Computed values

Tl2MnPaS4 (#10); r2SCAN; formation energy from the elements -1.1 eV atom⁻¹
Mn2TcSi (#139), double counting: fixed, bands: pbesol, kelvin: 600; PBEsol+DMFT at 600 K with a fixed double counting, paramagnetic; calculated paramagnetic-phase band gap from dynamical mean-field theory 0.0 eV; largest long-lived local moment of the paramagnet along a single axis from dynamical mean-field theory 1.96 Bohr magnetons; largest equal-time local moment along one axis in DMFT 2.68 Bohr magnetons
Sc3SnN (#65); r2SCAN; plasma energy ħω_p 2.65 eV; root-mean-square Fermi velocity 3.14 ×10⁵ m/s; electrical resistivity times electron MFP 23.0 ×10⁻¹⁶ Ω m²; smallest intraband plasma frequency 2.25 eV; Drude plasma energy (maximum over directions) 2.92 eV; resistivity × MFP along the best axis 19.1 ×10⁻¹⁶ Ω m²
Cu (111)/Ta2O5 (110) Schottky contact; r²SCAN+rVV10 with HSE06 band edges (remark: this method failed a lab check: a barrier's change between two metals on one substrate); n-type barrier height 1.52 eV; p-type barrier height 3.17 eV
Rh (111) on rhombohedral InSe (0001); r²SCAN+rVV10 (remark: this method failed a lab check: work of separation); interface separation energy 1.15 J m⁻²
Y3Rh2Ag (#123), under biaxial strain of +1.5% in the (001) plane; PBEsol; length of lattice vector a 3.463 Å; c-axis length 10.40 Å; ρ 7.724 g cm⁻³; mean NN distance 2.968 Å; shortest Y nearest-neighbour distance 2.933 Å; maximum first-shell Y–neighbour separation r_max 3.463 Å
Cs2KNpCl6 (#166); HSE06; calculated electronic band gap 3.7 eV
Ce3Cr2N6 (#139); HSE06; calculated electronic band gap 0.3 eV
SnVO4 (#65); HSE06; ion-clamped dielectric constant 5.30; real part of the refractive index 2.30; n_max − n_min 0.290; below-bandgap Fresnel reflectance 0.156; electronic polarizability 9.23 Å³ per formula unit
Al4N3P (#215), P = 4 GPa; r2SCAN; lowest zone-centre optic mode frequency (negative when imaginary) 254.5 1/cm; average lattice thermal conductivity at 300 K 83.81 W m⁻¹ K⁻¹; mean phonon thermal conductivity κ_ph at 300 K, excluding phonon-isotope scattering 83.83 W m⁻¹ K⁻¹
BaSrAg2Te2F2 (P4mm), Tm on Ag's site; r²SCAN with HSE06 band edges; non-4f unpaired-electron count for net charge +2 0.00; non-4f unpaired-electron count for net charge +1 1; non-4f unpaired-electron count for net charge 0 0.00; non-4f unpaired-electron count for net charge -2 0.00
Ca6AlN5 (#193), electrons as charge carriers; HSE06+SOC; absolute Seebeck coefficient S(T = 900 K) at doping level N = 1e+18 cm⁻³ -519 uV/K; absolute Seebeck coefficient S(T = 900 K) at doping level N = 1e+19 cm⁻³ -323 uV/K; absolute Seebeck coefficient S(T = 900 K) at doping level N = 1e+20 cm⁻³ -147 uV/K